Calculated properties

Compound, Method, Minimum distance across the interface d_min [angstrom], Interfacial dipole shift [eV]
cubic ThN(100) grown on trigonal Hf2N2S(01-11), r²SCAN+rVV10, 2.37, -1.32